{"formula": "lead tetragermanate (PbGe4O9)", "sg": "P-6c2", "xc": "PBEsol", "hole effective mass (harmonic mean over directions) [m₀]": 3.299}
{"formula": "Ga2ScAsS3", "sg": "Cm", "xc": "PBEsol", "remark": "doubtful", "hole effective mass (harmonic mean over directions) [m₀]": 0.397}
{"formula": "Sr2Cu2MgO2Se2", "sg": "I4/mmm", "xc": "r2SCAN+rVV10", "hole effective mass (harmonic mean over directions) [m₀]": 0.645}
{"formula": "double perovskite MgLa2GeO6", "xc": "LDA", "remark": "doubtful", "hole effective mass (harmonic mean over directions) [m₀]": 1.642}
{"formula": "C3BrN", "sg": "P21/m", "xc": "r2SCAN+rVV10+SOC", "remark": "doubtful", "hole effective mass (harmonic mean over directions) [m₀]": 1.366}
{"formula": "Ga2BPAs2", "sg": "Imm2", "xc": "rSCAN", "hole effective mass (harmonic mean over directions) [m₀]": 0.188}
{"formula": "SrTlO6I", "sg": "P312", "xc": "MN15-L", "remark": "doubtful", "hole effective mass (harmonic mean over directions) [m₀]": 6.464}
{"formula": "LiAgCaPbBr6", "sg": "R3", "xc": "PBEsol", "remark": "doubtful", "hole effective mass (harmonic mean over directions) [m₀]": 2.784}
{"formula": "BeCdSi2As4", "sg": "I-4", "xc": "SCAN", "hole effective mass (harmonic mean over directions) [m₀]": 0.219}
{"formula": "Mg2Nb2O7", "sg": "C2/m", "xc": "PBEsol", "hole effective mass (harmonic mean over directions) [m₀]": 1.539, "G_Hill [GPa]": 33.15, "Young's modulus (Voigt–Reuss–Hill average) [GPa]": 90.17, "Poisson's ratio (Voigt–Reuss–Hill average)": 0.360, "v_L (polycrystal) [km/s]": 6.248}
{"formula": "BaHBr2", "sg": "P2/m", "xc": "r2SCAN+D4", "remark": "doubtful", "hole effective mass (harmonic mean over directions) [m₀]": 0.965}
{"formula": "YSc2Al2N5", "sg": "C2/m", "case": "ε_biax = +1% in the (001) plane", "xc": "PBEsol", "hole effective mass (harmonic mean over directions) [m₀]": 0.461, "strain energy [meV/atom]": 2.996, "average in-plane stress (tensile positive) [GPa]": 4.576}
{"formula": "YAu3O6", "sg": "C2/m", "xc": "r²SCAN", "hole effective mass (harmonic mean over directions) [m₀]": 1.390, "G_Hill [GPa]": 33.79, "Young's modulus (Voigt–Reuss–Hill average) [GPa]": 91.92, "Poisson's ratio (Voigt–Reuss–Hill average)": 0.360, "v_L (polycrystal) [km/s]": 4.117}
{"formula": "Mg4MnCd3S4Te4", "sg": "Cm", "xc": "r²SCAN", "hole effective mass (harmonic mean over directions) [m₀]": 0.485, "maximum atom-resolved spin moment [μ_B]": 4.415}
{"formula": "RbNaCdTe2", "sg": "I-4m2", "xc": "EV93", "hole effective mass (harmonic mean over directions) [m₀]": 0.536}
{"formula": "CdZn4S2Se3", "sg": "R3m", "case": "-1.2% biaxial strain in the (0001) plane", "xc": "PBEsol", "hole effective mass (harmonic mean over directions) [m₀]": 0.261, "strain energy [meV/atom]": 2.750, "average in-plane stress (tensile positive) [GPa]": -1.553}